DFT results

We ran r2SCAN+rVV10 with HSE06 band edges on the MnTe(11-20) (P63/mmc)/CdUO4(010) (Cmmm) interface and found that its valence-band edge of MnTe above that of CdUO4 is 2.71 eV and its conduction-band edge of MnTe above that of CdUO4 is 0.276 eV.
When the FeP2(101) (Pnnm)/NaCl(100) (Fm-3m) interface is calculated with r2SCAN+rVV10 with HSE06 band edges, the valence-band edge of FeP2 above that of NaCl is 2.37 eV and the conduction-band edge of FeP2 above that of NaCl is -2.70 eV.